{"compound": "CdZnS2", "space_group": "P-4m2", "method": "PBEsol", "unit cell volume (4 atoms) [Å³]": 87.11, "volume per atom [Å³]": 21.78}
{"compound": "V2Al3", "space_group": "C2/m", "method": "r2SCAN", "unit cell volume (10 atoms) [Å³]": 146.5}
{"compound": "Rb2LiRhBr6", "space_group": "P-3m1", "method": "r2SCAN", "unit cell volume (Z = 1) [Å³]": 303.3}
{"compound": "CuMg30TiO32", "space_group": "P4/mmm", "method": "r2SCAN+U", "unit cell volume [Å³]": 600.3, "number of atoms in the cell": 64}